Computed values

Formula	Symmetry	lab value	Method	Isochoric heat capacity (50 K) [J/(mol K)]	Isochoric heat capacity (100 K) [J/(mol K)]	Isochoric heat capacity (200 K) [J/(mol K)]	Isochoric heat capacity (298 K) [J/(mol K)]	Isochoric heat capacity (600 K) [J/(mol K)]	Isochoric heat capacity (1000 K) [J/(mol K)]
HoSI	Pmmn	-	r2SCAN+rVV10	32.1	52.5	66.9	71.1	73.8	74.4
IrLaBa3O6	R-3c	-	r2SCAN	62	130	206	238	264	271
Nb7BaO9	P4/mmm	-	r2SCAN	44	143	275	340	400	415
ZnCaBaP2	Cmc21	-	r2SCAN+rVV10	37.5	77.5	108.0	116.5	122.5	124.0
AlIrHfMg	F-43m	-	r2SCAN	23.6	54.0	81.6	90.8	97.2	98.8
white tin (elemental tin) (Sn)	-	heat capacity 26.8 J/(mol K) (white tin, 293 K)	r2SCAN	15.6	21.8	24.1	24.6	24.8	24.9
BaSrMnO4	I4mm	-	r2SCAN+U	23.1	65.8	120.4	144.9	165.9	171.5
LaBa2SbO6	C2/m	-	r2SCAN	58	115	178	208	237	245
SrTlF5	C2/c	-	r2SCAN	34.3	84.7	137.2	155.4	169.4	172.9
Ba3Ga2Ge4O14	P321	-	r2SCAN	83	200	350	435	527	557
ReGd2O5	P4/n	-	r2SCAN	32.0	74.4	131.2	159.2	187.2	195.2
CaMn2O4-type manganomanganic oxide (Mn3O4)	-	Mn3O4 (hausmannite, I41/amd): heat capacity 139.66 J/(mol K) (298 K)	r2SCAN+U	16.8	53.9	109.2	137.2	163.8	170.1
Sr3B2Se6	C2/c	-	r2SCAN+rVV10	104	176	223	243	264	271
Pr3Si2O7Cl3	P21	-	r2SCAN	61	147	238	285	342	362
CoTeSe2	P21/m	-	r2SCAN+rVV10	34.8	67.2	89.2	94.8	98.4	99.2
BaSi2P2	P42mc	-	r2SCAN	27.0	57.5	93.0	107.5	120.0	123.0